[r2SCAN meta-GGA] Ag2 Ga1 Sr1 Zn1 (Imm2): R(450 nm) = 70 %, R(550 nm) = 75 %, R(633 nm) = 72 %, R(650 nm) = 73 %
[r2SCAN meta-GGA] Ag4 Ca2 In5 (Immm): R(450 nm) = 66 %, R(550 nm) = 69 %, R(633 nm) = 67 %, R(650 nm) = 67 %
[r2SCAN meta-GGA] B2 Co3 Dy1 (P6/mmm): R(450 nm) = 48 %, R(550 nm) = 52 %, R(633 nm) = 55 %, R(650 nm) = 56 %
[r2SCAN meta-GGA] Au4 Ba1 Ge2 (C2/m): R(450 nm) = 49 %, R(550 nm) = 55 %, R(633 nm) = 54 %, R(650 nm) = 54 %
[r2SCAN meta-GGA] Mo2 Nb4 Ta3 (C2/m): R(450 nm) = 55 %, R(550 nm) = 55 %, R(633 nm) = 57 %, R(650 nm) = 57 %
[r2SCAN meta-GGA] Bi1 Ca1 O3 (R3̄): R(450 nm) = 18 %, R(550 nm) = 19 %, R(633 nm) = 15 %, R(650 nm) = 14 %
[r2SCAN meta-GGA] Al1 Fe2 Mn1 (P4mm): R(450 nm) = 53 %, R(550 nm) = 55 %, R(633 nm) = 54 %, R(650 nm) = 54 %
[r2SCAN meta-GGA] Ag1 Pd6 Pt1 (P4/mmm): R(450 nm) = 65 %, R(550 nm) = 68 %, R(633 nm) = 71 %, R(650 nm) = 72 %